Calculated properties

Q: What does r²SCAN give for Pd2TaGa (P4/mmm)?
A: The Ga 4p orbital occupancy per atom is 2.2 and the centroid of the occupied Ga 4p PDOS (EF = 0) is -4.54 eV.

Q: What does r2SCAN+rVV10 give for intermetallic In₂SnBi₂ (C2/m, No. 12)?
A: The distance between nearest indium atoms is 2.99 Å, the In–Sn nearest-neighbor distance is 3.01 Å and the Sn–Bi nearest-neighbor distance is 3.26 Å.

Task: estimate the PBEsol result for potassium copper sulfide (KCuS) (P6̄m2, No. 187).
Answer: min. optical phonon freq. at Γ (imag. as negative) 114.8 1/cm, 300 K lattice thermal conductivity (LTC) transverse to the c axis 5.645 W/mK and phonon thermal conductivity along the c-axis at 300 K 2.172 W/mK

Q: What does HSE06 give for Cl on O's site in orthorhombic CaTiO3 (Pnma) (site 4c at 0.48 0.25 0.58) (remark: further charges may be stable; By its imaginary polar vibration the perfect crystal would distort at 0 K, and these numbers are for the undistorted form)?
A: The trap level Et − Ev (+1/0) is 3.92 eV and the trap depth Ec − Et (+1/0) is 0.00 eV.

Task: estimate the r2SCAN+rVV10 with HSE06 band edges result for Al_Ge in PdGeS₃ (C2/m, No. 12).
Answer: unpaired electron count at charge 0 1 and unpaired electron count at charge -1 0.00

Q: What does HSE06 give for intermetallic Co₃CuAg₄ (P3m1, No. 156)?
A: The computed band gap is 0.00 eV.

Task: estimate the r2SCAN + spin-orbit coupling result for potassium trisulfide (Cmc2₁, No. 36).
Answer: undoped a-axis Seebeck coefficient at 900 K -894 μV K⁻¹, thermoelectric power of the undoped crystal parallel to the b axis at 900 K -212 μV K⁻¹ and Seebeck coefficient Sc of the undoped material at 900 K -672 μV K⁻¹

Task: estimate the HSE06 result for cesium calcium bromide (Cs₄CaBr₆) (R3̄c, No. 167).
Answer: computed Eg^dir 5.55 eV, computed band gap including spin-orbit coupling 5.37 eV and computed direct gap Eg,dir with spin-orbit coupling included 5.37 eV